{"formula": "trigonal Sn₃GeSi₂", "sg": "P3m1, no. 156", "xc": "SevenNet-l3i5 (machine-learned potential)", "conventional cell volume [Å³]": 169.8, "number of formula units Z": 1}
{"formula": "monoclinic Ba₂CaLa₃Ge₃Sn₃", "sg": "C2, no. 5", "xc": "DFT-PBEsol", "volume of the unit cell (24 atoms) [Å³]": 722.1, "volume per atom [Å³]": 30.09}
{"formula": "tetragonal Zn₃SnS₄", "sg": "P4/mmm, no. 123", "xc": "DFT-PBEsol", "cell volume V (Z = 1) [Å³]": 142.6}
{"formula": "cubic ordered Sr₀.₅Ca₀.₅Ni₂", "sg": "F4̄3m, no. 216", "xc": "DFT-r2SCAN", "unit cell volume (24 atoms) [Å³]": 379.2}
{"formula": "Zn2Ga2Sn2Sb5As", "sg": "C2", "xc": "PET-OMat-S (machine-learned potential)", "unit-cell volume (24 atoms) [Å³]": 742.0}
{"formula": "ScHf3", "sg": "P63/mmc", "xc": "DFT-r2SCAN", "unit cell volume (Z = 2) [Å³]": 181.0, "volume per atom [Å³]": 22.63}
{"formula": "NaAlTe2", "sg": "I4/mcm", "xc": "B3LYP", "cell volume V (16 atoms) [Å³]": 503.4}
{"formula": "orthorhombic ZrTiNbAu", "sg": "Cmm2, no. 35", "xc": "DFT-PBEsol", "conventional cell volume [Å³]": 143.8, "number of formula units Z": 2}
{"formula": "Cu3Au-type ZrIr₃", "xc": "DFT-r2SCAN", "unit cell volume (Z = 1) [Å³]": 61.88}
{"formula": "scheelite-type YVO₄", "sg": "I4₁/a, no. 88", "xc": "DFT-r2SCAN", "unit cell volume (Z = 4) [Å³]": 283.8}
{"formula": "tetragonal Rb₂CuAuCl₆", "sg": "I4/mmm, no. 139", "xc": "r2SCAN+D3(BJ)", "conventional cell volume [Å³]": 515.7, "number of formula units Z": 2}
{"formula": "orthorhombic WMo", "sg": "Imma, no. 74", "xc": "DFT-r2SCAN", "volume of the unit cell [Å³]": 126.6, "number of formula units Z": 4}
{"formula": "Heusler TiFe₂Sn", "xc": "vdW-DF3-opt2", "cell volume (Z = 4) [Å³]": 215.2}
{"formula": "triclinic Be₂SiGeP₃Sb", "sg": "P1, no. 1", "xc": "PBEsol+SOC", "conventional cell volume [Å³]": 148.2, "number of formula units Z": 1}
{"formula": "tetragonal HfZrCN", "sg": "P4/mmm, no. 123", "xc": "DFT-r2SCAN", "unit cell volume [Å³]": 49.12, "number of formula units Z": 1}
{"formula": "trigonal NaAgPtH₆", "sg": "P312, no. 149", "xc": "DFT-PBEsol", "volume of the unit cell [Å³]": 100.7, "number of formula units Z": 1, "volume per atom [Å³]": 11.19}
{"formula": "tetragonal Sr₂Cu₆P₅", "sg": "I4/mmm, no. 139", "xc": "r2SCAN+rVV10", "cell volume V (Z = 2) [Å³]": 405.9, "volume per atom [Å³]": 15.61}
{"formula": "tetragonal Ta₃Fe₂Au", "sg": "P4/mmm, no. 123", "xc": "PET-OMat-S (machine-learned potential)", "volume of the unit cell (Z = 1) [Å³]": 92.13, "volume per atom [Å³]": 15.36}
{"formula": "LiZr3", "sg": "Pmmn", "xc": "SevenNet-l3i5 (machine-learned potential)", "conventional cell volume (Z = 2) [Å³]": 170.0}
{"formula": "monoclinic PbGe₂Br₆", "sg": "C2/m, no. 12", "xc": "rev-vdW-DF2", "unit cell volume [Å³]": 570.2, "number of formula units Z": 2}
{"formula": "triclinic Pb₂ZnSnSe₂Te₂", "sg": "P1̄, no. 2", "xc": "MACE-MPA-0 (machine-learned potential)", "volume of the conventional unit cell (16 atoms) [Å³]": 471.9}
{"formula": "hexagonal Lu₂Ni₂I", "sg": "P6₃/mmc, no. 194", "xc": "DFT-r2SCAN", "volume of the unit cell (Z = 2) [Å³]": 221.6, "volume per atom [Å³]": 22.16}
{"formula": "cubic ordered Ta₀.₂₅Nb₀.₇₅B", "sg": "Pm3̄m, no. 221", "xc": "PET-MAD-S 1.6 (machine-learned potential)", "unit-cell volume [Å³]": 98.43, "number of atoms in the cell": 8, "volume per atom [Å³]": 12.30}
{"formula": "rhombohedral CSi₉", "sg": "R3m, no. 160", "xc": "DFT-r2SCAN", "volume of the unit cell (hexagonal axes) [Å³]": 545.3, "number of atoms in the cell": 30, "volume per atom [Å³]": 18.18}
{"formula": "tetragonal In₂AlPSb₂", "sg": "I4̄m2, no. 119", "xc": "PET-OMAD-S (machine-learned potential)", "unit-cell volume (Z = 2) [Å³]": 353.6, "volume per atom [Å³]": 29.46}
{"formula": "ScHfZr2O", "sg": "P4/mmm", "xc": "DFT-r2SCAN", "cell volume (5 atoms) [Å³]": 92.10, "volume per atom [Å³]": 18.42}
{"formula": "tetragonal SrPtZn₂Si", "sg": "I4mm, no. 107", "xc": "optB88-vdW", "unit cell volume [Å³]": 197.1, "number of formula units Z": 2}
{"formula": "hexagonal Ag₅Al", "sg": "P6̄2m, no. 189", "xc": "DFT-r2SCAN", "unit cell volume (6 atoms) [Å³]": 101.2}
{"formula": "tetragonal SO₂", "sg": "P4₂/mnm, no. 136", "xc": "r2SCAN+D3(BJ)", "conventional cell volume [Å³]": 61.04, "number of atoms in the cell": 6}
{"formula": "rhombohedral HgZnSSe", "sg": "R3m, no. 160", "xc": "Stillinger-Weber (force field)", "cell volume (hexagonal axes) [Å³]": 288.1, "number of formula units Z": 3}
{"formula": "orthorhombic MnCu₅Ge₂", "sg": "Amm2, no. 38", "xc": "DFT-r2SCAN", "remark": "not the ground state", "unit-cell volume (Z = 2) [Å³]": 204.9}
{"formula": "orthorhombic CsLiTa₂O₆", "sg": "Pmm2, no. 25", "xc": "DFT-PBE", "volume of the conventional unit cell [Å³]": 194.8, "number of atoms in the cell": 10}